DFT-PBE run on B2 SmTl finished: unit cell volume (2 atoms) = 57.60 Å³
DFT-PBEsol run on HgZn₃O₄ [P4̄m2, no. 115] finished: unit cell volume = 104.5 Å³, number of formula units Z = 1
DFT-PBE run on zinc-blende CuCl finished: unit cell volume (8 atoms) = 159.7 Å³
DFT (r2SCAN) run on CaFeIn₄ [Pmma, no. 51] finished: unit cell volume = 278.4 Å³, number of formula units Z = 2
rigid-ion Morse (force field) run on Ca2Al2O5 [Ima2] finished: unit cell volume (36 atoms) = 404.0 Å³
DFT-PBE run on SrCaS₂ [R3̄m, no. 166] finished: unit cell volume (hexagonal axes, 12 atoms) = 305.9 Å³, volume per atom = 25.49 Å³
DFT (LDA) run on GePb₂Te₃ [P3̄m1, no. 164] finished: unit cell volume = 178.7 Å³, number of formula units Z = 1
DFT-PBEsol run on Ti₂Pt₂GeSn [R3m, no. 160] finished: unit cell volume (hexagonal axes, 18 atoms) = 330.8 Å³
r2SCAN+U run on ZnMnO₂ [P4̄m2, no. 115] finished: unit cell volume (4 atoms) = 50.00 Å³
DFT-PBEsol run on Ti₂Nb₅ [C2/m, no. 12] finished: unit cell volume = 240.7 Å³, number of formula units Z = 2
r2SCAN+rVV10 run on AlOI [Pca21] finished: unit cell volume = 270.7 Å³, number of atoms in the cell = 12
hybrid DFT (HSE06) run on Cu₈Mo₃O₁₆(SO₄) [Pm, no. 6] finished: unit cell volume = 428.5 Å³, number of formula units Z = 1
CHGNet 0.3.0 (machine-learned potential) run on antiperovskite Lu₃InN [Pm3̄m, no. 221] finished: unit cell volume = 103.0 Å³, number of formula units Z = 1
MACE-MPA-0 (machine-learned potential) run on Mg₃ZnO₄ [R3m, no. 160] finished: unit cell volume (hexagonal axes) = 473.8 Å³, number of atoms in the cell = 48
PBE+U run on tetragonal PbTiO3 [P4mm] finished: unit cell volume (Z = 1) = 64.50 Å³
DFT-PBEsol run on La₂SbSe [C2/m, no. 12] finished: unit cell volume (Z = 2) = 243.2 Å³
MACE-MPA-0 (machine-learned potential) run on Zr₂TiN₃ [Immm, no. 71] finished: unit cell volume (12 atoms) = 137.5 Å³
r2SCAN+rVV10 run on Cs2ThCl8 [C2/m] finished: unit cell volume (Z = 2) = 770.4 Å³
DFT-PBEsol run on CuPd₄In [Cmmm, no. 65] finished: unit cell volume = 177.3 Å³, number of formula units Z = 2
DFT-PBEsol run on YScAl₂As₄ [R3̄m, no. 166] finished: unit cell volume (hexagonal axes) = 957.9 Å³, number of formula units Z = 6
PET-MAD-S 1.6 (machine-learned potential) run on In₂AsSb [P4̄m2, no. 115] finished: unit cell volume = 126.2 Å³, number of formula units Z = 1, volume per atom = 31.56 Å³
r2SCAN+rVV10 run on CdBeTe₂ [Cm, no. 8] finished: unit cell volume (Z = 4) = 446.1 Å³
DFT (r2SCAN) run on NaBaP [P4/nmm, no. 129] finished: unit cell volume = 170.7 Å³, number of atoms in the cell = 6
r2SCAN+rVV10 run on HgPdCl6 [R-3] finished: unit cell volume (hexagonal axes, Z = 3) = 545.5 Å³